DFT results

r²SCAN predicts that SnGe5Si5C (space group Cm) has a cell volume V of 492.4 Å³ and a number of formula units Z of 2.